Computed values

Q: What does GGA-PBEsol give for YInV2O8 (I-4, no. 82)?
A: The unit cell volume is 270.8 Å³ and the number of formula units Z is 2.

Q: What does GGA-PBEsol give for KFeF3 (P4/mmm, no. 123)?
A: The unit cell volume (5 atoms) is 68.05 Å³ and the volume per atom is 13.61 Å³.

Q: What does PET-OMat-S (machine-learned potential) give for Ta2NbN3 (Ima2)?
A: The unit cell volume (Z = 4) is 279.3 Å³.

Task: estimate the DFT-LDA result for ZrFe6Ga6 (Immm, no. 71).
Answer: unit cell volume 332.0 Å³ and number of formula units Z 2